{"compound": "monoclinic YCuSe2", "space_group": "C2/m", "system": "As dopant on a Se site, Wyckoff position 4i (0.38, 0, 0.71)", "method": "r2SCAN with HSE06 band edges", "unpaired electrons (charge 0)": 1, "unpaired electrons (charge -1)": 0.00}
{"compound": "Au3ScO6", "space_group": "P-1", "system": "Cl on O's site, site 2i at 0.24 0.69 0.15", "method": "r2SCAN with HSE06 band edges", "unpaired electrons (charge +1)": 0.00, "unpaired electrons (charge 0)": 1}
{"compound": "trigonal MgZn4O5", "space_group": "P3m1", "system": "N dopant on an O site, Wyckoff site 1b, x = 1/3, y = 2/3, z = 0.42", "method": "r2SCAN with HSE06 band edges", "unpaired electrons (charge 0)": 1, "unpaired electrons (charge -1)": 0.00}
{"compound": "CaB5O8(OH)·H2O", "space_group": "P21/c", "system": "Li on Ca's site", "method": "r2SCAN+rVV10 with HSE06 band edges", "remark": "further charges may be stable", "unpaired electrons (charge 0)": 1, "unpaired electrons (charge -1)": 0.00}